Calculated properties

Crystal & Space group & Functional & Volume-normalised absorption cross-section of a small spherical particle in water over 400–700 nm [μm²/μm³] & Volume-normalised absorption cross-section of a small spherical particle in water over 700–1350 nm [μm²/μm³] \\
\hline
Ca4IrAu & C2/c & DFT (r2SCAN) & 34 & 6.6 \\